Computed values

In3Ga2P4As (I-4m2, No. 119)
functional: PET-OMat-S (machine-learned potential)
volume of the unit cell: 493.8 Å³
number of formula units Z: 2